monoclinic Rb2ReO4 [C2/m] by r2SCAN -> mean Bader charge (Rb) 0.88 e, mean Bader charge (Re) 2.57 e, mean Bader charge (O) -1.08 e
Cu3Ag [Pmmn] by PBEsol (remark: without LO-TO splitting) -> highest zone-center phonon 232 cm-1
rhombohedral LaTiAs2 [R-3m] by rMS-RPBEl -> density of states within about 0.2 eV of the Fermi level 0.594 states/eV per atom, mean Fermi velocity 3.899 10⁵ m/s
Sr2Ir4Ge3As [P-4m2] by r2SCAN -> nearest neighbours (Ir–As) 2.48 Å, nearest neighbours (Ir–Ge) 2.48 Å, nearest neighbours (Sr–Ge) 3.29 Å